Computed values

Formula, Symmetry, Theory, Cell volume [Å³], Number of formula units Z, Volume per atom [Å³]
TlCoZrS3, P21/m, r2SCAN, 271.1, 2, 22.59
SrAu2GeS2Se2, C2, PBEsol, 395.7, 2, 24.73